Computed values

vdW-DF run on Si5C (P3m1, trigonal) finished: unit cell volume (6 atoms) = 106.7 Å³, volume per atom = 17.78 Å³
r2SCAN+rVV10 run on Ti2Ni2InBi (I-42d) finished: cell volume (24 atoms) = 422.4 Å³
PET-OMat-S (machine-learned potential) run on PbZn4Se5 (I-4m2, tetragonal) finished: unit cell volume (Z = 2) = 528.2 Å³
GGA-PBE run on silver (Fm-3m, cubic) finished: unit cell volume = 71.34 Å³, number of atoms in the cell = 4, volume per atom = 17.83 Å³
GGA-PBE run on alpha-quartz silica (P3_221, trigonal) finished: conventional cell volume (Z = 3) = 117.0 Å³, volume per atom = 13.00 Å³
LDA run on ZrMoTe8 (P422, tetragonal) finished: cell volume V (10 atoms) = 288.1 Å³
revPBE run on Cs2W3O9(TeO3) (P63) finished: unit cell volume = 649.8 Å³, number of formula units Z = 2
r2SCAN+rVV10 run on Sc2CS (P6_3/mmc, hexagonal) finished: cell volume V (8 atoms) = 121.9 Å³, volume per atom = 15.24 Å³
GGA-PBEsol run on TiTa2Mo6 (P-31m, trigonal) finished: cell volume V (9 atoms) = 141.9 Å³
r²SCAN run on Sc2ON (Fd-3m, cubic) finished: volume of the unit cell = 714.9 Å³, number of atoms in the cell = 64, volume per atom = 11.17 Å³
r2SCAN+D4 run on BiAl5Si2Te4 (C2/m) finished: cell volume V (Z = 4) = 1425 Å³, volume per atom = 29.69 Å³
PET-MAD-S 1.6 (machine-learned potential) run on γ-copper(I) iodide (F-43m, cubic) finished: unit cell volume = 217.3 Å³, number of formula units Z = 4
GGA-PBE run on diamond cubic silicon (Fd-3m, cubic) finished: volume of the unit cell (8 atoms) = 164.2 Å³
r2SCAN+rVV10 run on Sr2ZnGe2O7 (P-421m) finished: conventional cell volume = 349.7 Å³, number of formula units Z = 2, volume per atom = 14.57 Å³
HSEsol+SOC run on TiNbCN (P4mm, tetragonal) finished: unit-cell volume (8 atoms) = 80.75 Å³
vdW-DF3-opt1 run on hafnium diselenide (P6_3mc, hexagonal) finished: cell volume = 149.1 Å³, number of formula units Z = 2
r2SCAN+rVV10 run on SiTeS (I2_12_12_1, orthorhombic) finished: volume of the unit cell = 333.1 Å³, number of atoms in the cell = 12, volume per atom = 27.76 Å³
r2SCAN+rVV10 run on Rb2Pd3Se4 (Fddd) finished: unit cell volume = 1888 Å³, number of formula units Z = 8
GGA-PBEsol run on PbZnS2 (I-42d, tetragonal) finished: conventional cell volume = 360.2 Å³, number of formula units Z = 4
CHGNet 0.3.0 (machine-learned potential) run on LiLa2FeO6 (R-3) finished: unit cell volume (hexagonal axes, 30 atoms) = 353.2 Å³
RPBE run on AlInN2 (R-3m, rhombohedral) finished: volume of the conventional unit cell (hexagonal axes) = 130.9 Å³, number of atoms in the cell = 12
SCAN+rVV10 run on AuAgCl6 (P312, trigonal) finished: conventional cell volume (8 atoms) = 183.1 Å³
r²SCAN run on LaY15O24 (C2, monoclinic) finished: cell volume V (80 atoms) = 1211 Å³
GGA-PBE run on HfPtSi2 (Pmn2_1, orthorhombic) finished: cell volume V = 125.6 Å³, number of formula units Z = 2